According to GFN1-xTB (tight binding), GaAlAs2 (Pmc21) has a unit-cell volume of 182.6 Å³ and a number of formula units Z of 2.
According to DFT (PBEsol), tetragonal BaCu2PAs (I4mm) has a volume of the conventional unit cell of 193.1 Å³ and a number of formula units Z of 2.
According to PET-OMAD-S (machine-learned potential), tetragonal ordered PbCd1.5Zn0.5Se3 (P4/mmm) has a unit cell volume of 286.0 Å³ and a number of atoms in the cell of 12.
According to DFT (PBEsol), L10 titanium monoaluminide has a unit cell volume of 31.57 Å³, a number of atoms in the cell of 2 and a volume per atom of 15.78 Å³.
At the DFT (PBEsol) level, monoclinic ZrNbSi4 (C2/m) shows a unit-cell volume of 371.4 Å³, a number of atoms in the cell of 24 and a volume per atom of 15.48 Å³.
According to DFT (PBE), monoclinic Na2ZnO2 (P2_1/c) has a unit cell volume (20 atoms) of 274.2 Å³.
At the DFT (PBEsol) level, hexagonal trilithium arsenide (P6_3/mmc) shows a volume of the conventional unit cell (Z = 2) of 127.9 Å³ and a volume per atom of 15.98 Å³.
At the r2SCAN+rVV10 level, Ta3O7F (Cmmm) shows a cell volume of 263.8 Å³ and a number of formula units Z of 2.
According to r2SCAN meta-GGA, Y2FeNi2 (Cmce) has a unit-cell volume (Z = 4) of 363.8 Å³.
According to DFT (PBEsol), monoclinic CaNbO3(OH) (P2_1) has a cell volume V (Z = 2) of 159.3 Å³.
At the optB88-vdW level, cubic HfZrMoCu (F-43m) shows a cell volume of 284.4 Å³ and a number of atoms in the cell of 16.
At the r2SCAN meta-GGA level, orthorhombic Cs2TiS3 (Cmcm) shows a volume of the conventional unit cell (Z = 4) of 755.8 Å³.